amorphous Sc2O3, Ag_{i} | HSE (remark: this method missed its lab check; a learned potential made the glass; often inside a band) | trap level σ over sites (vertical transition +2 → +3, energies from E_v): 0.28 eV
amorphous HfAl2O5, Fe on Al's site | HSE (remark: this method missed its lab check; a learned potential made the glass; often inside a band) | trap level σ over sites (vertical transition 0 → +1, energies from E_v): 0.08 eV
amorphous Si3N4, H_{N} | HSE (remark: this method missed its lab check in oxides; a learned potential made the glass; only 2 of 6 sites gave a value) | trap level σ over sites (vertical transition -1 → 0, energies from E_v): 0.30 eV
amorphous Al3NO3, Al_{i} | HSE (remark: this method missed its lab check in oxides; a learned potential made the glass) | trap level σ over sites (vertical transition +2 → +3, energies from E_v): 1.16 eV | trap level σ over sites (vertical transition +1 → +2, energies from E_v): 0.85 eV
amorphous WO3, O_{i} | HSE (remark: this method missed its lab check; a learned potential made the glass; often inside a band) | trap level σ over sites (vertical transition +1 → 0, energies from E_v): 0.35 eV
amorphous Y2O3, interstitial Ag | HSE (remark: this method missed its lab check; a learned potential made the glass; often inside a band) | trap level σ over sites (vertical transition +2 → +3, energies from E_v): 0.07 eV | trap level σ over sites (vertical transition +1 → +2, energies from E_v): 0.22 eV
amorphous InGaZnO4, Ga vacancy | HSE (remark: this method missed its lab check; a learned potential made the glass; often inside a band) | trap level σ over sites (vertical transition -2 → -3, energies from E_v): 0.26 eV
amorphous La2Si2O7, Re_{Si} | HSE (remark: this method missed its lab check; a learned potential made the glass) | trap level σ over sites (vertical transition 0 → -1, energies from E_v): 0.45 eV | trap level σ over sites (vertical transition -1 → 0, energies from E_v): 0.55 eV
amorphous TeO2, interstitial Na | HSE (remark: this method missed its lab check; a learned potential made the glass; only 2 of 6 sites gave a value) | trap level σ over sites (vertical transition 0 → +1, energies from E_v): 0.18 eV
amorphous Al2SiO5, H_{i} | HSE (remark: this method missed its lab check; a learned potential made the glass; HSE06 spreads holes too much in silica) | trap level σ over sites (vertical transition 0 → -1, energies from E_v): 0.38 eV
amorphous LaAlO3, Ga_{La} | HSE (remark: this method missed its lab check; a learned potential made the glass) | trap level σ over sites (vertical transition -1 → 0, energies from E_v): 0.45 eV | trap level σ over sites (vertical transition -1 → -2, energies from E_v): 0.25 eV | trap level σ over sites (vertical transition -2 → -1, energies from E_v): 0.30 eV
amorphous Hf2Si2N2O5, Pt_{Si} | HSE (remark: this method missed its lab check in oxides; a learned potential made the glass; often inside a band) | trap level σ over sites (vertical transition -2 → -3, energies from E_v): 0.18 eV
amorphous HfO2, Cl_{O} | HSE (remark: this method missed its lab check; a learned potential made the glass; only 3 of 6 sites gave a value) | trap level σ over sites (vertical transition 0 → +1, energies from E_v): 0.42 eV | trap level σ over sites (vertical transition -1 → 0, energies from E_v): 0.40 eV
amorphous GeO2, Bi on Ge's site | HSE (remark: this method missed its lab check; a learned potential made the glass; only 2 of 6 sites gave a value) | trap level σ over sites (vertical transition -2 → -1, energies from E_v): 0.72 eV
amorphous SrTiO3, Ge_{Ti} | HSE (remark: this method missed its lab check; a learned potential made the glass; only 2 of 6 sites gave a value) | trap level σ over sites (vertical transition -1 → 0, energies from E_v): 0.06 eV
amorphous Si2N2O, H_{N} | HSE (remark: this method missed its lab check in oxides; a learned potential made the glass) | trap level σ over sites (vertical transition +2 → +1, energies from E_v): 0.28 eV | trap level σ over sites (vertical transition +1 → 0, energies from E_v): 0.72 eV | trap level σ over sites (vertical transition -1 → 0, energies from E_v): 0.79 eV